DFT results

AlB2-type VB2 was studied in DFT-PBEsol, where its resistivity at 300 K of a square wire 8 nm wide equals 13.8 μΩ cm.